With MACE-MPA-0 (machine-learned potential), we obtain for Cd1 Mg2 O4 Zn1 [I-4] a unit cell volume of 212.8 Å³ and a number of formula units Z of 2.
Calculations on ZrSi5N8 [I-4] with GFN1-xTB (tight binding) yield a volume of the conventional unit cell (28 atoms) of 308.7 Å³.
With GGA-PBE, we obtain for Ba2 Hf1 O4 [I4/mmm] a unit cell volume (14 atoms) of 238.4 Å³ and a volume per atom of 17.03 Å³.
With DFT-LDA, we obtain for hcp Rh [P63/mmc] a cell volume (2 atoms) of 26.69 Å³.
Calculations on Co1 Fe1 Pt2 [P4/mmm] with MACE-MPA-0 (machine-learned potential) yield a unit cell volume of 55.32 Å³ and a number of atoms in the cell of 4.
With GGA-PBEsol, we obtain for Al2 Ba1 Zn2 [I4/mmm] a cell volume V of 215.3 Å³ and a number of atoms in the cell of 10.
Calculations on Ba4AgP [P2/m] with SG4 yield a unit cell volume (6 atoms) of 289.5 Å³ and a volume per atom of 48.25 Å³.
Calculations on Al6 As3 N2 Sb1 [P3m1] with PBEsol+D3 yield a unit-cell volume of 228.9 Å³ and a number of formula units Z of 1.
Calculations on CaCu2Al [R-3m] with OFR2 yield a unit-cell volume (hexagonal axes, 12 atoms) of 227.1 Å³.
With SevenNet-0 (machine-learned potential), we obtain for V3Ga [P63/mmc] a cell volume V of 113.3 Å³ and a number of formula units Z of 2.
With r2SCAN+rVV10, we obtain for Bi3 Cu1 Pr5 [P63/mcm] a cell volume V (18 atoms) of 532.1 Å³ and a volume per atom of 29.56 Å³.
Calculations on Ir2 O6 Si1 [Cmmm] with HSE yield a unit cell volume (Z = 4) of 348.1 Å³.
With r²SCAN, we obtain for B1 C2 Ca2 [I4/mmm] a unit-cell volume of 154.3 Å³, a number of atoms in the cell of 10 and a volume per atom of 15.43 Å³.
Calculations on Al1 Hf1 Ni1 Pd1 [P-6m2] with PET-OMat-S (machine-learned potential) yield a unit cell volume of 126.5 Å³, a number of formula units Z of 2 and a volume per atom of 15.81 Å³.
Calculations on Al3 As5 In2 [Imm2] with WC yield a unit-cell volume of 496.5 Å³ and a number of formula units Z of 2.
With r2SCAN+rVV10, we obtain for Ni2AuCuSn4 [P-3m1] a conventional cell volume of 147.0 Å³, a number of atoms in the cell of 8 and a volume per atom of 18.37 Å³.
Calculations on Bi2Te2S [P-3c1] with rev-vdW-DF2 yield a conventional cell volume (Z = 14) of 2321 Å³.
With PET-OMat-S (machine-learned potential), we obtain for B1 MgSe a unit-cell volume of 167.0 Å³, a number of atoms in the cell of 8 and a volume per atom of 20.88 Å³.
With OFR2, we obtain for orthorhombic SiP [Cmc21] a cell volume V of 1008 Å³ and a number of atoms in the cell of 48.
Calculations on Cd2 Mg1 S2 Se1 [Imm2] with DFT-LDA yield a unit cell volume of 292.9 Å³ and a number of atoms in the cell of 12.
With r²SCAN, we obtain for Al1 Hf2 In1 [P4/mmm] a volume of the unit cell of 79.76 Å³ and a number of atoms in the cell of 4.
Calculations on Li2Eu [Fd-3m] with r²SCAN yield a cell volume V (Z = 8) of 682.1 Å³.
Calculations on Cd2 Cs1 P2 Rb1 [P4mm] with PBEsol0+SOC yield a unit-cell volume of 166.4 Å³ and a number of formula units Z of 1.
Calculations on F6 Ga1 Lu1 [Fm-3m] with r2SCAN0 yield a volume of the conventional unit cell (32 atoms) of 510.4 Å³ and a volume per atom of 15.95 Å³.
Calculations on InYAl2N4 [Cm] with vdW-DF2 yield a volume of the unit cell of 236.3 Å³ and a number of formula units Z of 2.
With r2SCAN+rVV10, we obtain for Ge11 Hf2 O30 Pb2 [P-31m] a cell volume V of 458.5 Å³ and a number of atoms in the cell of 45.
With r²SCAN, we obtain for B2 ScPt a unit-cell volume of 35.44 Å³ and a number of atoms in the cell of 2.
Calculations on Ag4 Br4 S1 Sr4 Te3 [I4mm] with GGA-PBEsol yield a volume of the unit cell (Z = 2) of 841.2 Å³ and a volume per atom of 26.29 Å³.
Calculations on CsCdClBr2 [P21/m] with r²SCAN yield a conventional cell volume of 350.0 Å³ and a number of formula units Z of 2.
With rev-vdW-DF2, we obtain for CdGeO3 ilmenite [R-3] a unit-cell volume (hexagonal axes) of 346.5 Å³, a number of atoms in the cell of 30 and a volume per atom of 11.55 Å³.
With r2SCAN+rVV10, we obtain for TaVNb2W2C6 [Amm2] a conventional cell volume (24 atoms) of 252.8 Å³.
With HSE, we obtain for SiSeS [I212121] a volume of the conventional unit cell (Z = 4) of 295.7 Å³.